DFT results

[DFT-r2SCAN] Sc₂ZnAl₃ (space group P6₃/mmc): absolute value of eQV_zz/h at the zinc nucleus = 5.64 MHz, maximum zinc nuclear quadrupole resonance (NQR) frequency = 1.69 MHz, electric field gradient (EFG) Vzz at aluminum nuclei = 0.74 ×10²¹ V/m², asymmetry parameter of the electric field gradient at Al = 0.98, absolute value of eQV_zz/h at the aluminum nucleus = 2.61 MHz, maximum aluminum nuclear quadrupole resonance (NQR) frequency = 0.694 MHz
[SG4] RuNbO4 (space group P-421m), (100) surface, 9.6 Å film: surface energy = 1.43 J/m²
[DFT (LDA)] Zr2SnPtSe8 (space group P3m1), +2% biaxial strain in the (0001) plane (remark: doubtful: the gap is so narrow that the bands may be crossed or inverted): calculated VBM–CBM gap = 0.02 eV
[DFT-PBEsol] CoAlGe (space group P4/nmm): ΔEf = -0.38 eV per atom
[DFT-r2SCAN] Ta₅Rh (space group C2/m): rigidity modulus = 87.0 GPa, elastic modulus = 231 GPa, Poisson ratio (ν) = 0.33, density ρ = 16.2 g/cc, B = 223 GPa, universal elastic anisotropy (AU) = 0.04
[DFT-PBEsol] Sn₃C (space group P3̄m1): density ρ = 6.645 g/cc, average nearest-neighbour interatomic distance = 2.368 Å, lattice constant a = 3.449 Å, c lattice constant = 17.86 Å, mean radius of the first coordination shell around the tin site = 2.715 Å
[DFT-r2SCAN] gamma-cupric molybdate, absolute temperature 300 K: ω at 50% κph accumulation (100 nm grains) = 57 cm^-1, ω at 90% κph accumulation (100 nm grains) = 265 cm^-1
[DFT-r2SCAN] TlOs(PO₄)₂ (space group P3̄): energy above the hull (EAH) = 6 meV per atom, E_coh = 5.12 eV per atom, density ρ = 5.57 g/cc, E_form (SOC) = -1.797 eV per atom
[r2SCAN+D4] γ-tritin tetranitride: ΔEf = 0.00 eV per atom
[HISS] Fe₂Co₂Al (space group R3̄m): calculated VBM–CBM gap = 0.00 eV
[DFT-r2SCAN] SrPdWO₆ (space group P312) (remark: without LO-TO splitting): highest optical phonon frequency at Γ = 774 cm^-1
[DFT-r2SCAN] TaW₂ (space group Cmcm), same cell size and shape as TaNb₂: lowest zone-centre optic mode frequency (negative when imaginary) = 107.3 cm^-1
[DFT-r2SCAN] CuZnPtO₄ (space group Imma), absolute temperature 300 K: Λ_median of heat-carrying phonons = 170 nm, median velocity of the phonons responsible for heat conduction = 2.7 km/s, median phonon scattering time for heat-carrying modes = 53 ps
[r2SCAN with HSE06 band edges] Y₃CuGeS₇ (space group P6₃), Mn dopant on a Cu site (remark: further charges may be stable): number of singly occupied orbitals in the +3 charge state = 3, number of singly occupied orbitals in the +2 charge state = 4, number of singly occupied orbitals in the +1 charge state = 5, number of singly occupied orbitals in the -3 charge state = 5
[r2SCAN+rVV10] Ag2HfTe3 (space group P21/m): Bader partial charge averaged over Ag sites = 0.00 e, Bader partial charge averaged over Hf sites = 1.76 e, Bader partial charge averaged over Te sites = -0.59 e
[r2SCAN+U shifted to the HSE06 gap] NaVO(PO4) (space group Pnma): n (E ∥ a, λ = 589 nm) = 2.02, RI at 589 nm (along b) = 1.82, refractive index along the c axis at 589 nm = 1.77
[DFT-r2SCAN] Ti₂Co₃Ge (space group P6₃/mmc): rigidity modulus = 44.7 GPa, elastic modulus = 125 GPa, Poisson ratio (ν) = 0.39, density ρ = 7.64 g/cc, B = 190 GPa, universal elastic anisotropy (AU) = 1.1
[HSE06+SOC] BaCaZnTe3 (space group Cmcm), holes: maximum PF/τ at room temperature with a Seebeck coefficient of at least 100 μV/K in magnitude = 4.8 ×10¹⁰ W/(m K² s)
[rev-vdW-DF2] YAg₈ (space group I4/mmm), (110) surface, 12.4 Å thin film (remark: doubtful: it includes the strain energy of another functional's geometry): surface energy = 0.99 J/m²
[DFT-r2SCAN] Ba5Au2In (space group I4/mcm): worst-axis ρ0λ = 55.9 ×10⁻¹⁶ Ω m², current spin polarization = -7 %
[DFT-r2SCAN] vanadium antimonate (VSbO₄) (space group I4₁md), absolute temperature 300 K: ω at 50% κph accumulation (100 nm grains) = 127 cm^-1, ω at 90% κph accumulation (100 nm grains) = 289 cm^-1
[DFT-r2SCAN] BaAl₂PbO₆ (space group R3̄): volume per atom = 14.9 Å^3/atom
[r2SCAN+rVV10] TaNi₂Te₂S (space group P2₁/m): Te 5p orbital occupancy per atom = 4.2, centroid of the occupied Te 5p PDOS (EF = 0) = -3.42 eV, S 3p orbital occupancy per atom = 4.5, centroid of the occupied S 3p PDOS (EF = 0) = -4.47 eV
[DFT-r2SCAN] Nb₃Be₂ (space group P4/mbm): g(EF) = 0.85 per eV per atom